## lanthanum magnesium rhodium arsenide (La$_{2}$MgRh$_{3}$As$_{4}$) [#115]
r²SCAN results
first-neighbor distance r(Rh–As): 2.46 angstrom
first-neighbor distance r(Mg–As): 2.64 angstrom
first-neighbor distance r(La–As): 3.26 angstrom

## NiYSiC [#129]
r²SCAN results
first-neighbor distance r(Si–C): 1.79 angstrom
first-neighbor distance r(Ni–Si): 2.29 angstrom
first-neighbor distance r(Y–C): 2.40 angstrom

## BiGaTi2S6 [P2_1/m]
r²SCAN results
first-neighbor distance r(Ga–S): 2.25 angstrom
first-neighbor distance r(Ti–S): 2.39 angstrom
first-neighbor distance r(Bi–S): 2.62 angstrom

## cinnabar (HgS)
r2SCAN+rVV10 results
first-neighbor distance r(Hg–S): 2.39 angstrom

## lead uranium zirconium oxide (PbUZrO$_{6}$) [#163]
r²SCAN results
first-neighbor distance r(U–O): 2.09 angstrom
first-neighbor distance r(Zr–O): 2.11 angstrom
first-neighbor distance r(Pb–O): 2.59 angstrom

## Hg$_{2}$H$_{3}$S$_{2}$ [#1]
r2SCAN+rVV10 results
first-neighbor distance r(H–S): 1.35 angstrom
first-neighbor distance r(Hg–S): 2.71 angstrom

## Hf-Zr-Rh-Zn compound HfZrRhZn [#99]
r²SCAN results
first-neighbor distance r(Hf–Rh): 2.77 angstrom
first-neighbor distance r(Hf–Zn): 2.85 angstrom
first-neighbor distance r(Zr–Rh): 2.88 angstrom

## C$_{12}$H$_{24}$CdCl$_{6}$N$_{4}$O$_{2}$ [#2]
r2SCAN+rVV10 results
first-neighbor distance r(H–O): 0.97 angstrom
first-neighbor distance r(N–H): 1.03 angstrom
first-neighbor distance r(H–C): 1.08 angstrom
shortest C–C bond length: 1.38 angstrom
first-neighbor distance r(H–Cl): 2.12 angstrom
first-neighbor distance r(Cd–Cl): 2.61 angstrom

## Ca-Au-In compound Ca$_{2}$Au$_{3}$In [#69]
r²SCAN results
first-neighbor distance r(Au–In): 2.72 angstrom
first-neighbor distance r(Ca–Au): 3.23 angstrom

## V(OH)Cl [R3m]
r2SCAN+U+rVV10 results
first-neighbor distance r(O–H): 0.97 angstrom
first-neighbor distance r(V–O): 2.16 angstrom
first-neighbor distance r(V–Cl): 2.50 angstrom

## La-Rh-Al compound La$_{3}$Rh$_{2}$Al$_{9}$ [#71]
r²SCAN results
first-neighbor distance r(Rh–Al): 2.56 angstrom
shortest Al–Al bond length: 2.63 angstrom
first-neighbor distance r(La–Rh): 3.18 angstrom
first-neighbor distance r(La–Al): 3.20 angstrom

## TiPt2Au [Pmmn]
r²SCAN results
first-neighbor distance r(Pt–Au): 2.78 angstrom
first-neighbor distance r(Ti–Pt): 2.80 angstrom